Computed values

vdW-DF-cx predicts that Ba$_{2}$TiNbO$_{6}$ (barium titanium niobium oxide) [P4/mmm] has a volume of the conventional unit cell (Z = 1) of 132.3 Å³.
r²SCAN predicts that TaNb$_{5}$ intermetallic [Cmmm] has a volume of the conventional unit cell of 216.5 Å³ and a number of atoms in the cell of 12.
GGA-PBEsol predicts that Co4HfZrSi4 [Cmmm] has a cell volume of 261.2 Å³, a number of formula units Z of 2 and a volume per atom of 13.06 Å³.
r²SCAN predicts that PuRhGa intermetallic [P$\bar{6}$2m] (remark: not the ground state) has a unit cell volume of 172.2 Å³, a number of formula units Z of 3 and a volume per atom of 19.13 Å³.
r²SCAN gives Sc$_{4}$CSeS$_{2}$ [P$\bar{1}$] a cell volume V (16 atoms) of 274.1 Å³ and a volume per atom of 17.13 Å³.
PET-OMat-S (machine-learned potential) predicts that AlScO$_{3}$ (aluminum scandium oxide) [Pm$\bar{3}$m] has a unit cell volume of 48.45 Å³ and a number of atoms in the cell of 5.
GGA-PBEsol predicts that FeSi-type RuSi [P213] has a cell volume of 103.1 Å³, a number of atoms in the cell of 8 and a volume per atom of 12.89 Å³.
WC predicts that cotunnite-type PbBr$_{2}$ has a cell volume V of 355.5 Å³ and a number of atoms in the cell of 12.
PET-MAD-S 1.6+D3(BJ) (machine-learned potential) predicts that AlGa$_{3}$N$_{4}$ (aluminum gallium nitride) [Cm] has a volume of the unit cell of 353.0 Å³ and a number of formula units Z of 4.
r²SCAN predicts that Cs$_{5}$Co$_{9}$CuAs$_{10}$ (cesium cobalt copper arsenide) [P$\bar{1}$] has a unit cell volume of 1116 Å³ and a number of formula units Z of 2.
r2SCAN+U predicts that sphene (CaTiSiO$_{5}$) [C2/c] has a unit-cell volume (32 atoms) of 369.0 Å³.
GGA-PBE predicts that Ni$_{2}$Pt$_{3}$Be$_{3}$ intermetallic [P4/mmm] has a unit cell volume (Z = 1) of 90.72 Å³.